Calculated properties

[PBE] WHo6O12 (R-3): volumetric mass density = 8.80 g/cm^3, energy relative to competing phases = -12 meV per atom
[r²SCAN+rVV10] WYO4Br (P-1): theoretical bandgap = 2.9 eV